Calculated properties

We ran r2SCAN+rVV10 on Cs2Cd2Se2S in C2/m and found that its convex hull distance ΔE_hull is 19 meV atom⁻¹, its E_coh is 2.92 eV atom⁻¹ and its density is 4.91 g/cm^3.